Calculated properties

Task: estimate the DFT (r2SCAN) result for P-doped NiGe(101)/Ge(111) interface (P on Ge site) (0.9×10¹⁴/cm²) (remark: the reference site may not be converged; an idealized interface; this method failed its lab check).
Answer: interfacial segregation energy (Ge bulk reference) -1.21 eV and bulk-to-interface segregation energy ΔE_seg (NiGe bulk reference) -0.15 eV

Task: estimate the r²SCAN+rVV10 with HSE06 band edges result for a Ge interstitial (Geᵢ) in GeO₄Pd (C2/m, #12) (reservoirs: phases into which the host would decompose) (remark: further charges may be stable).
Answer: formation energy E_f of the defect with charge +4 for a Fermi level at the top of the valence band -4.82 eV and formation energy E_f of the defect with charge +3 for a Fermi level at the top of the valence band -3.55 eV

Task: estimate the DFT (r2SCAN) result for La4O4Se3 (Amm2).
Answer: high-frequency dielectric constant 7.12, wavenumber of the lowest optical phonon at the Γ point 42 cm-1 and top of the phonon spectrum at Γ with the LO–TO correction applied 508 cm-1

Task: estimate the r²SCAN+U+rVV10 result for O₄VZr (P2/c, #13).
Answer: bulk modulus B 241 GPa

Task: estimate the hybrid DFT (HSE06) result for BiGeRb₂SbSn (Cm, #8).
Answer: mixing enthalpy with respect to P3m1 Rb₂Sn₂SbBi and P3m1 Rb₂Ge₂SbBi 7.746 meV/atom

Task: estimate the DFT (r2SCAN) result for the (011̄8) Be₂Ni₃Si₂ surface (R3̄m, #166) (nonmagnetic calculation).
Answer: work function 5.10 eV

Task: estimate the r²SCAN+rVV10 with HSE06 band edges result for a Ge monovacancy (V_Ge) in CdCu₂GeSe₂Te₂ (C2, #5) (under the most favorable growth conditions for the defect) (remark: further charges may be stable).
Answer: formation energy E_f of the defect with charge +2 for a Fermi level at the top of the valence band 2.09 eV, formation energy E_f of the defect with charge +1 for a Fermi level at the top of the valence band 2.50 eV, formation energy E_f of the defect with charge 0 for a Fermi level at the top of the valence band 2.86 eV and formation energy E_f of the defect with charge -3 for a Fermi level at the top of the valence band 4.76 eV

Task: estimate the DFT (r2SCAN) result for Hf4Pt3Ag (Pm).
Answer: bulk modulus B 172 GPa